Calculated properties

Calculations on BaSr2NiS4 (#15) with HSE06 (remark: not the ground state) yield a conventional cell volume (Z = 4) of 843.5 Å³.
With SevenNet-0 (machine-learned potential), we obtain for LiTiPb2O6 (R3) a unit-cell volume (hexagonal axes, 30 atoms) of 389.8 Å³.
Calculations on NbVWSi6 (#42) with r²SCAN+SOC yield a unit cell volume (36 atoms) of 488.4 Å³.
With PBE, we obtain for Pt3Ni2 (#164) a unit-cell volume of 74.38 Å³, a number of atoms in the cell of 5 and a volume per atom of 14.88 Å³.
With PBEsol, we obtain for AlInGa4P4As2 (#8) a cell volume V of 522.4 Å³ and a number of formula units Z of 2.
With PBE+U, we obtain for GdLa3AsP7 (Cc) a unit cell volume (48 atoms) of 1094 Å³ and a volume per atom of 22.79 Å³.
With LDA, we obtain for TaTiW5Mo (R3m) a unit cell volume (hexagonal axes) of 371.5 Å³, a number of atoms in the cell of 24 and a volume per atom of 15.48 Å³.
Calculations on Al4N3P (Pm) with SevenNet-l3i5 (machine-learned potential) yield a volume of the conventional unit cell of 100.1 Å³ and a number of formula units Z of 1.
With optB86b-vdW, we obtain for HfTa3Te6 (Cm) a unit cell volume (Z = 2) of 534.0 Å³.
With r2SCAN, we obtain for TaW2Ge (#12) a cell volume V of 2330 Å³ and a number of formula units Z of 36.
Calculations on Th3Si2 (P4/mbm) with OFR2 yield a unit cell volume (Z = 2) of 250.6 Å³.
With r²SCAN+rVV10, we obtain for InAlF4 (P4/mbm) a volume of the unit cell of 160.9 Å³, a number of formula units Z of 2 and a volume per atom of 13.41 Å³.
Calculations on LaCo2B2 (#139) with r2SCAN yield a unit cell volume of 131.7 Å³ and a number of formula units Z of 2.
Calculations on AgPdO2 (#47) with r2SCAN yield a cell volume (Z = 1) of 54.57 Å³.
With EAM (force field), we obtain for CoPtNi3 (#160) a volume of the unit cell (hexagonal axes, 15 atoms) of 175.3 Å³ and a volume per atom of 11.69 Å³.
With Stillinger-Weber (force field), we obtain for Hg6SSe5 (P3m1) a unit-cell volume of 331.2 Å³ and a number of formula units Z of 1.
With LDA, we obtain for NaSe (Cmce) a unit-cell volume (16 atoms) of 348.9 Å³.
With PBE+U, we obtain for GeTiO3 (#38) a volume of the unit cell of 126.0 Å³, a number of formula units Z of 2 and a volume per atom of 12.60 Å³.
With r2SCAN, we obtain for Ti4SiO (P2/m) a volume of the unit cell of 84.79 Å³ and a number of atoms in the cell of 6.
Calculations on SnCl2 (#31) with r²SCAN+rVV10 yield a volume of the conventional unit cell (Z = 2) of 171.2 Å³.
With PBEsol, we obtain for LaIrCd2 (#63) a unit cell volume (16 atoms) of 353.0 Å³ and a volume per atom of 22.06 Å³.
With PET-OMat-S (machine-learned potential), we obtain for TiGe3C4 (R3m) a unit-cell volume (hexagonal axes, Z = 3) of 300.7 Å³ and a volume per atom of 12.53 Å³.
With LDA, we obtain for YScCSe (#186) a unit cell volume of 137.9 Å³ and a number of atoms in the cell of 8.
With rev-vdW-DF2, we obtain for TiMoReTe6 (#8) a unit cell volume (18 atoms) of 464.2 Å³.